Computed values

Ba₁₂SrPd₇ intermetallic (R3̄, rhombohedral) by r2SCAN → mean Bader effective charge QB of Ba 0.81 e, mean Bader effective charge QB of Sr 1.33 e, mean Bader effective charge QB of Pd -1.58 e
RbKMgGeO4 (I-4) by optPBE-vdW → transverse wave speed cT in a polycrystalline solid 2.488 km/s, Debye temperature derived from elastic moduli 324.9 K
anatase-type zirconia (I4₁/amd, tetragonal) by r2SCAN → compression modulus 185 GPa; vs measured: ZrO2 (phase not stated): bulk modulus 212 GPa
delafossite YCuO2 (R-3m), Y vacancy by r2SCAN with HSE06 band edges (remark: further charges may be stable) → zero-phonon line for electron capture in charge state -2 2.43 eV, Franck–Condon shift for electron capture at charge -2 0.60 eV, mean energy of the phonons coupled to electron capture by a center of charge -2 61 meV, Huang–Rhys factor (lower bound) for electron capture in the -2 charge state 9.8, classical NMP barrier (e⁻ capture, initial charge state -2) 1.39 eV, vertical emission energy for radiative electron capture by the -2 state 1.83 eV
interface between Mg and Ga₂AsSb(110) by r2SCAN → interfacial energy γ -0.138 J/m²
TiIrCu2 (P4/mmm) by PBEsol → volume 13 Å³/atom
zirconium rhodium germanide (ZrRhGe) (P6̄2m, hexagonal) by r2SCAN → plasma energy 2.73 eV, RMS Fermi velocity 2.63 ×10⁵ m/s, ρ0λ product 18.7 ×10⁻¹⁶ Ω m², minimum plasma energy ħω_p 2.35 eV, largest principal plasma frequency 3.37 eV, product of resistivity and electron mean free path along the most favourable axis 13.6 ×10⁻¹⁶ Ω m²
(010)-oriented Sc₂TeS₂ surface (Immm, orthorhombic), Sc₂TeS₂ termination above Sc₂TeS₂, from the bulk band edges by HSE06 → surface ionization potential 5.7 eV
Mg2PdAl6 (P-3m1) by r2SCAN → reflectivity for light of wavelength 450 nm 73 %, reflectivity for light of wavelength 550 nm 68 %, reflectivity for light of wavelength 633 nm 72 %, reflectivity for light of wavelength 650 nm 72 %
PdCs₂F₃I (Amm2, orthorhombic) by r2SCAN → calculated band gap 1.4 eV
Rb2GdErS4 (P-3m1) by r2SCAN+rVV10 → electron effective mass m* 0.68 m0
YCrAl5 (P4/mmm) by r2SCAN (remark: metallic, and in good metals electrons carry most of the heat) → bulk-to-shear modulus ratio 1.27, compressional wave velocity 6.85 km/s, S-wave velocity VS 4.25 km/s, vm 4.68 km/s, Debye temperature θD 526 K, minimal lattice thermal conductivity (k_min) 1.2 W/m-K